First-principles data

At the LDA level, Ca2RuO4 (space group Cmce) (remark: doubtful) shows a unit cell volume of 331.1 Å³ and a number of formula units Z of 4.

At the r2SCAN level, Ru<sub>2</sub>Si<sub>4</sub>TiW (space group No. 10) shows a unit cell volume (8 atoms) of 112.1 Å³.

According to PBEsol, Ge<sub>2</sub>Si<sub>5</sub>Sn (space group No. 8) has a unit cell volume of 355.9 Å³ and a number of formula units Z of 2.

According to r2SCAN, AlMnO<sub>6</sub>Sc<sub>2</sub> (space group No. 146) has a unit cell volume (hexagonal axes, 30 atoms) of 310.8 Å³.

According to MACE-MPA-0 (machine-learned potential), Bi<sub>2</sub>P<sub>2</sub>Zn<sub>4</sub>Zr (space group No. 123) has a unit cell volume (9 atoms) of 209.8 Å³.

At the r2SCAN level, zinc-blende CdTe shows a unit cell volume of 282.6 Å³ and a number of formula units Z of 4.

According to HSE06+D3, Cs2O (space group P63/mmc) has a unit cell volume of 178.8 Å³, a number of formula units Z of 2 and a volume per atom of 29.80 Å³.

According to r2SCAN, AgMg<sub>2</sub>Y<sub>2</sub> (space group No. 139) has a unit cell volume (Z = 2) of 253.7 Å³.

At the PET-MAD-S 1.6 (machine-learned potential) level, RhSnTa (space group No. 216) shows a unit cell volume (Z = 4) of 232.9 Å³.

According to PBEsol, rock-salt SrS (space group Fm-3m) has a unit cell volume of 213.6 Å³, a number of formula units Z of 4 and a volume per atom of 26.70 Å³.

At the r2SCAN+D3(BJ) level, Ti4ZrSe10 (space group P-3m1) shows a unit cell volume of 337.5 Å³ and a number of formula units Z of 1.

According to r2SCAN+rVV10, Lu2TiO5 (space group Cmcm) has a unit cell volume (Z = 4) of 440.0 Å³.

According to PBE+D3(BJ), MoS<sub>4</sub>Ta (space group No. 187) has a unit cell volume (6 atoms) of 108.2 Å³ and a volume per atom of 18.03 Å³.

At the LDA level, BiSb<sub>7</sub>Se<sub>3</sub>Te<sub>3</sub> (space group No. 8) shows a unit cell volume of 816.8 Å³ and a number of formula units Z of 2.

At the PBEsol level, AgCaIn<sub>2</sub> (space group No. 63) shows a unit cell volume of 374.0 Å³, a number of formula units Z of 4 and a volume per atom of 23.38 Å³.

At the PET-MAD-S 1.6 (machine-learned potential) level, MgOs<sub>2</sub>Ti (space group No. 65) shows a unit cell volume (Z = 2) of 119.1 Å³.

According to r2SCAN+U+rVV10, Fe<sub>21</sub>O<sub>23</sub> (space group No. 1) has a unit cell volume (44 atoms) of 455.0 Å³ and a volume per atom of 10.34 Å³.

At the optB88-vdW level, HgCdSBr (space group Cmmm) shows a unit cell volume (32 atoms) of 891.2 Å³.

At the PBE level, Cl<sub>6</sub>NiRb<sub>2</sub> (space group No. 225) shows a unit cell volume (36 atoms) of 1021 Å³ and a volume per atom of 28.36 Å³.

According to PBE, CdCsSe<sub>3</sub>Sm (space group No. 63) has a unit cell volume of 810.5 Å³, a number of formula units Z of 4 and a volume per atom of 33.77 Å³.

According to r2SCAN+rVV10, Ga<sub>2</sub>Mn<sub>2</sub>Se<sub>5</sub> (space group No. 164) has a unit cell volume of 205.8 Å³ and a number of atoms in the cell of 9.

According to SevenNet-l3i5 (machine-learned potential), Au<sub>3</sub>Cu (space group No. 194) has a unit cell volume of 133.8 Å³, a number of formula units Z of 2 and a volume per atom of 16.72 Å³.

According to SCAN+rVV10, ordered PbHgS<sub>0.5</sub>Se<sub>1.5</sub> (space group No. 8) (remark: doubtful: it relaxed to a cell whose proportions differ from the given one's by over 8%) has a unit cell volume of 429.0 Å³ and a number of atoms in the cell of 16.

At the PBE level, BBe<sub>2</sub>Ni (space group No. 225) shows a unit cell volume of 124.3 Å³ and a number of formula units Z of 4.

At the r2SCAN level, O<sub>5</sub>RuSrV (space group No. 15) shows a unit cell volume of 419.8 Å³, a number of formula units Z of 4 and a volume per atom of 13.12 Å³.

At the PBEsol level, Se<sub>2</sub>Si (space group No. 182) shows a unit cell volume (Z = 4) of 400.7 Å³.

At the r2SCAN level, AsIPb<sub>2</sub> (space group No. 160) shows a unit cell volume (hexagonal axes, 12 atoms) of 406.8 Å³.

At the r2SCAN+rVV10 level, In<sub>6</sub>MgPr (space group No. 225) shows a unit cell volume (32 atoms) of 809.9 Å³.

At the rigid-ion Morse (force field) level, Ba3CaO4 (space group Pm-3m) shows a unit cell volume of 153.9 Å³ and a number of formula units Z of 1.

At the PET-OMAD-S (machine-learned potential) level, Li3Zn (space group P4/mmm) shows a unit cell volume of 67.23 Å³, a number of atoms in the cell of 4 and a volume per atom of 16.81 Å³.

At the r2SCAN level, GeHgTe<sub>4</sub>Tl<sub>2</sub> (space group No. 121) shows a unit cell volume of 525.9 Å³, a number of formula units Z of 2 and a volume per atom of 32.87 Å³.

At the r2SCAN level, AlTaO4 (space group C2/m) shows a unit cell volume (Z = 4) of 282.0 Å³.